Boltzmann equation in the hybrid HSE06 run on trigonal SnGeSi4 [P-3m1], temperature: 300 finished: direction-averaged lattice thermal conductivity κ_lat at 300 K from the HSE06 phonon BTE = 38.25 W m⁻¹ K⁻¹, phonon thermal conductivity κ_ph at 300 K in the direction of poorest heat conduction, calculated with HSE06 = 15.71 W m⁻¹ K⁻¹, HSE06 anisotropy ratio (max/min) of the lattice thermal conductivity at 300 K = 3.2, mean phonon Γ/ω (HSE06, 300 K) = 0.3 %, coherence (tunnelling) conductivity normalised to total κ_L at 300 K (HSE06 + BTE) = 0.62 %
Boltzmann equation in the hybrid HSE06 run on orthorhombic Ta2O5 [Pmmn], temperature: 300 finished: direction-averaged lattice thermal conductivity κ_lat at 300 K from the HSE06 phonon BTE = 11.73 W m⁻¹ K⁻¹, phonon thermal conductivity κ_ph in the direction where it is lowest, from the Boltzmann equation with HSE06 at 300 K = 5.66 W m⁻¹ K⁻¹, max-to-min anisotropy ratio of the phonon thermal conductivity at 300 K from HSE06 BTE calculations = 3.31, average phonon linewidth as a percentage of frequency at 300 K from a BTE calculation at the HSE06 level = 2.41 %, coherence (tunnelling) conductivity normalised to total κ_L at 300 K (HSE06 + BTE) = 4.11 % [measured: Ta2O5 (phase not stated): thermal conductivity = 0.12 W/(m K) (cross-plane, 0.5-2.0 um sputtered film on silicon)]
Boltzmann equation in the hybrid HSE06 run on rhombohedral Co3InSnS2 [R-3m], temperature: 300 finished: direction-averaged lattice thermal conductivity κ_lat at 300 K from the HSE06 phonon BTE = 7.48 W m⁻¹ K⁻¹, phonon thermal conductivity κ_ph in the direction where it is lowest, from the Boltzmann equation with HSE06 at 300 K = 4.44 W m⁻¹ K⁻¹, max-to-min anisotropy ratio of the phonon thermal conductivity at 300 K from HSE06 BTE calculations = 2.03, average phonon linewidth as a percentage of frequency at 300 K from a BTE calculation at the HSE06 level = 1.49 %, coherence (tunnelling) conductivity normalised to total κ_L at 300 K (HSE06 + BTE) = 2.19 %
Boltzmann equation in the hybrid HSE06 run on orthorhombic PbTa2O6 [Pnma], temperature: 300 finished: direction-averaged lattice thermal conductivity κ_lat at 300 K from the HSE06 phonon BTE = 2.31 W m⁻¹ K⁻¹, phonon thermal conductivity κ_ph in the direction where it is lowest, from the Boltzmann equation with HSE06 at 300 K = 1.44 W m⁻¹ K⁻¹, max-to-min anisotropy ratio of the phonon thermal conductivity at 300 K from HSE06 BTE calculations = 2.61, average phonon linewidth as a percentage of frequency at 300 K from a BTE calculation at the HSE06 level = 4.32 %, coherence (tunnelling) conductivity normalised to total κ_L at 300 K (HSE06 + BTE) = 30.67 %
Boltzmann equation in the hybrid HSE06 run on AlC2P [I-42d], temperature: 300 finished: direction-averaged lattice thermal conductivity κ_lat at 300 K from the HSE06 phonon BTE = 244.67 W m⁻¹ K⁻¹, phonon thermal conductivity κ_ph at 300 K in the direction of poorest heat conduction, calculated with HSE06 = 234.8 W m⁻¹ K⁻¹, max-to-min anisotropy ratio of the phonon thermal conductivity at 300 K from HSE06 BTE calculations = 1.06, average phonon linewidth as a percentage of frequency at 300 K from a BTE calculation at the HSE06 level = 0.18 %, coherence (tunnelling) conductivity normalised to total κ_L at 300 K (HSE06 + BTE) = 0.26 %
Boltzmann equation in the hybrid HSE06 run on tetragonal MgSnP2 [P-4m2], temperature: 300 finished: direction-averaged lattice thermal conductivity κ_lat at 300 K from the HSE06 phonon BTE = 28.70 W m⁻¹ K⁻¹, phonon thermal conductivity κ_ph in the direction where it is lowest, from the Boltzmann equation with HSE06 at 300 K = 22.25 W m⁻¹ K⁻¹, max-to-min anisotropy ratio of the phonon thermal conductivity at 300 K from HSE06 BTE calculations = 1.44, average phonon linewidth as a percentage of frequency at 300 K from a BTE calculation at the HSE06 level = 0.67 %, coherence (tunnelling) conductivity normalised to total κ_L at 300 K (HSE06 + BTE) = 0.16 %
Boltzmann equation in the hybrid HSE06 run on monoclinic NaCuO2 [C2/m], temperature: 300 finished: direction-averaged lattice thermal conductivity κ_lat at 300 K from the HSE06 phonon BTE = 16.67 W m⁻¹ K⁻¹, phonon thermal conductivity κ_ph in the direction where it is lowest, from the Boltzmann equation with HSE06 at 300 K = 4.15 W m⁻¹ K⁻¹, max-to-min anisotropy ratio of the phonon thermal conductivity at 300 K from HSE06 BTE calculations = 9.22, average phonon linewidth as a percentage of frequency at 300 K from a BTE calculation at the HSE06 level = 2.16 %, coherence (tunnelling) conductivity normalised to total κ_L at 300 K (HSE06 + BTE) = 1.62 %